First-principles data

Compound	Space group	System	Functional	Remark	Substitution energy [eV]
ZrCo3B2	P6/mmm, hexagonal	Ga atom occupying a B lattice site (Ga_{B}), 1 of 12 replaced	PET-OMat-S (machine-learned potential)	-	1.1
ZrPt3Al2	P63/mmc	Si substituting for Al, 1 in 12	optPBE-vdW	-	1.1
Sr4N2HBr	R-3m	S substituting for N, 1 in 8	DFT (r2SCAN)	-	-1.4
LaYRh2Ge4	C2/m, monoclinic	Pb atom occupying a Ge lattice site (Pb_{Ge}) (site 2 of 3), 1 of 16 replaced	vdW-DF3-opt2	doubtful: it includes the strain energy of another functional's geometry	1.2
NbW2S3Se3	P3m1, trigonal	Sb atom occupying a Nb lattice site (Sb_{Nb}), 1 of 4 replaced	PET-OMat-S (machine-learned potential)	doubtful: it includes the strain energy of another functional's geometry	4.4
YIr2Si2	Cmme, orthorhombic	Zr atom occupying an Y lattice site (Zr_{Y}), 1 of 6 replaced	PET-MAD-S 1.6 (machine-learned potential)	-	0.8
Ti2FeIr2PdAl2	P-4m2, tetragonal	In atom occupying an Ir lattice site (In_{Ir}) (8-fold site), 1 of 8 replaced	DFT (r2SCAN)	-	3.2
NiCuSn4	P4/mmm	In substituting for Sn, 1 in 16	SOGGA	doubtful: it includes the strain energy of another functional's geometry	0.0
Sn3GeSi2N8	R3m	C substituting for N (next to 2 Si and 2 Sn), 1 in 16	r2SCAN+rVV10	-	3.2
Pd6Ge2As	P31m, trigonal	Al atom occupying a Ge lattice site (Al_{Ge}), 1 of 12 replaced	DFT (r2SCAN)	-	-1.2
wolframite-type MgMoO4	-	Na atom occupying a Mo lattice site (Na_{Mo}), 1 of 4 replaced	SCAN+rVV10	doubtful: it includes the strain energy of another functional's geometry	11.5
Sb2Se2Te	R3m, rhombohedral	Br atom occupying a Se lattice site (Br_{Se}) (6-fold site), 1 of 14 replaced	HSE06+D3(BJ)	doubtful: it includes the strain energy of another functional's geometry	0.3
CoWP2	P63/mmc	Ni substituting for Co, 1 in 8	DFT (PBEsol)	-	0.2
Mg6ZnGa	Fmmm, orthorhombic	Au atom occupying a Mg lattice site (Au_{Mg}) (next to 2 Ga, 8 Mg and 2 Zn), 1 of 24 replaced	DFT (PBEsol)	doubtful: it relaxed to a cell whose proportions differ from the given one's by over 8%	-0.9
YB4	P4/mbm, tetragonal	Cd atom occupying an Y lattice site (Cd_{Y}), 1 of 8 replaced	BEEF-vdW	doubtful: it includes the strain energy of another functional's geometry	4.8
Ga4Al3AsSb6	Cm, monoclinic	Si atom occupying a Ga lattice site (Si_{Ga}) (site 3 of 4), 1 of 12 replaced	optB88-vdW	doubtful: it includes the strain energy of another functional's geometry	1.1